First-principles data

Sc4TeSe3Cl4 (Fmm2) | r2SCAN+D3(BJ) | conduction-band effective mass: 1.40 m_e
PdAg2Au4 (Cmmm) | DFT-r2SCAN | real permittivity ε′ at 633 nm: -11 | imaginary dielectric function ε2(633 nm): 10